Calculated properties

formula; symmetry; functional; mean linear CTE mismatch with 17 × 10⁻⁶/K at 300 K (HSE06) [×10⁻⁶ K⁻¹]
La3YO6; #206; derived from first-order quasi-harmonic phonons in HSE06 (with r2SCAN's k-mesh correction); 9.10